AMSET without the carriers' screening of phonons (r2SCAN's bands fitted to HSE06's, with spin-orbit coupling) predicts that trigonal Al1 K1 Sb2 Sn1 (space group P3m1, trigonal) (temperature: 300, bands: hse06, carriers: electrons, doping: 19) has an electron mobility at 300 K (AMSET) of 147 cm2/V·s, an electron mobility μ_e at 300 K along the second-highest-mobility axis (AMSET) of 181 cm2/V·s, a ratio of POP to total scattering rate for electrons in the pristine crystal at T = 300 K of 94 %, a polar optical phonon scattering rate of electrons in the pure crystal at 300 K of 28.5 per ps, an electron drift mobility μ computed using AMSET at a carrier density of 10¹⁹ cm⁻³ and 300 K of 93 cm2/V·s and an electron conductivity σ_n at 300 K (10¹⁹ electrons/cm³, AMSET) of 150 S/cm.